At the GFN1-xTB (tight binding) level, zinc-blende GaP in F-43m shows a unit cell volume (8 atoms) of 180.3 Å³.

According to r²SCAN+rVV10, dhcp La in P6$_{3}$/mmc has a volume of the unit cell (4 atoms) of 146.6 Å³.

According to GGA-PBEsol, Al5 As4 Sb1 in I$\bar{4}$ has a volume of the conventional unit cell of 481.6 Å³ and a number of formula units Z of 2.

According to r²SCAN+rVV10, V2AlC in R3m has a conventional cell volume (hexagonal axes, 12 atoms) of 141.4 Å³.

At the SevenNet-0 (machine-learned potential) level, sodium lithium niobium oxide (NaLi$_{3}$Nb$_{4}$O$_{12}$) in Im$\bar{3}$m shows a unit-cell volume of 510.4 Å³ and a number of formula units Z of 2.

According to DFT-LDA, chalcopyrite AgGaSe2 in I-42d has a volume of the unit cell (16 atoms) of 378.0 Å³.

At the rigid-ion Morse (force field) level, magnesium zinc oxide (Mg$_{2}$ZnO$_{3}$) in P$\bar{3}$m1 shows a cell volume V (6 atoms) of 56.20 Å³.

At the r²SCAN+U+rVV10 level, silver manganese scandium bromide (AgMnScBr$_{6}$) in P$\bar{3}$1c shows a volume of the unit cell of 491.0 Å³ and a number of formula units Z of 2.

According to PET-OMat-S (machine-learned potential), CaYIr$_{4}$ intermetallic in F$\bar{4}$3m has a cell volume V of 435.4 Å³ and a number of formula units Z of 4.

According to r2SCAN meta-GGA, N2 Se1 Zr2 in P6$_{3}$/mmc has a unit cell volume (10 atoms) of 153.2 Å³ and a volume per atom of 15.32 Å³.

According to CHGNet 0.3.0 (machine-learned potential), Ba2LuNbO6 in Fm-3m has a unit cell volume of 605.9 Å³ and a number of formula units Z of 4.

According to MS-B86bl, Ba1 N2 S2 Sr4 in C2/m has a conventional cell volume of 485.2 Å³ and a number of formula units Z of 2.

At the r²SCAN+rVV10 level, sodium zinc aluminum sulfide (NaZn$_{3}$AlS$_{5}$) in Cmc2$_{1}$ shows a unit cell volume (Z = 4) of 827.6 Å³ and a volume per atom of 20.69 Å³.

According to r2SCAN meta-GGA, CePt$_{2}$In$_{2}$ intermetallic in P2$_{1}$/m has a cell volume (Z = 4) of 422.4 Å³.

According to PBEsol+D3(BJ), Hg2SnSiAs4 in I-4 has a unit cell volume (16 atoms) of 410.3 Å³ and a volume per atom of 25.65 Å³.

At the r2SCAN meta-GGA level, scandium zirconium nitride (Sc$_{2}$Zr$_{3}$N$_{4}$) in R$\bar{3}$m shows a unit cell volume (hexagonal axes, Z = 3) of 354.0 Å³ and a volume per atom of 13.11 Å³.

According to r2SCAN meta-GGA, ThMn$_{2}$Al$_{2}$ intermetallic in I4/mmm has a unit cell volume of 195.2 Å³ and a number of formula units Z of 2.

At the PET-OMat-S (machine-learned potential) level, Sc$_{2}$Ni$_{2}$Ga intermetallic in Immm shows a volume of the unit cell of 160.3 Å³, a number of formula units Z of 2 and a volume per atom of 16.03 Å³.

According to TM, CdPtAgAu$_{5}$ intermetallic in Immm has a unit cell volume (Z = 2) of 271.6 Å³ and a volume per atom of 16.98 Å³.

According to r2SCAN meta-GGA, magnesium tantalum oxide (Mg$_{3}$TaO$_{5}$) in Pmma has a unit-cell volume (72 atoms) of 778.3 Å³.

At the PET-MAD-S 1.6 (machine-learned potential) level, hcp Sr in P6$_{3}$/mmc shows a unit cell volume (2 atoms) of 114.3 Å³ and a volume per atom of 57.16 Å³.

According to GFN1-xTB (tight binding), Ge4 Si3 in C2/m has a cell volume V (28 atoms) of 653.5 Å³.

According to HSE06+D3(BJ), Cu2TeI3Br3 in P1 (remark: doubtful: this method may have relaxed the cell to another structure than the given one) has a cell volume V of 266.2 Å³ and a number of formula units Z of 1.

At the r2SCAN meta-GGA level, cubic BAs in F-43m shows a volume of the conventional unit cell of 109.7 Å³ and a number of formula units Z of 4.

At the r2SCAN meta-GGA level, scandium vanadium boride (ScVB$_{4}$) in P6/mmm shows a volume of the conventional unit cell (6 atoms) of 52.61 Å³.

According to GGA-PBEsol, double perovskite Sr$_{2}$YNbO$_{6}$ has a unit cell volume of 277.2 Å³ and a number of formula units Z of 2.

At the PBE0 level, LiSH in Ama2 shows a cell volume (12 atoms) of 188.9 Å³.

According to PET-OMat-S (machine-learned potential), Zn2Mn2N in Cmmm (remark: doubtful: it relaxed to a cell whose proportions differ from the given one's by over 8%) has a unit-cell volume of 129.3 Å³ and a number of formula units Z of 2.

At the r2SCAN meta-GGA level, magnesium mercury zinc oxide (MgHg$_{2}$ZnO$_{4}$) in Cm shows a volume of the unit cell of 229.2 Å³, a number of formula units Z of 2 and a volume per atom of 14.33 Å³.

At the MACE-MPA-0 (machine-learned potential) level, TaAuNi$_{2}$ intermetallic in I4/mmm shows a volume of the unit cell of 114.2 Å³ and a number of formula units Z of 2.

According to vdW-DF2, Mg1 O6 Sb2 in P$\bar{3}$1m has a unit cell volume of 112.6 Å³ and a number of formula units Z of 1.

According to r2SCAN meta-GGA, Ag1 O6 Ru1 Te1 in P$\bar{3}$1c has a conventional cell volume of 233.5 Å³ and a number of atoms in the cell of 18.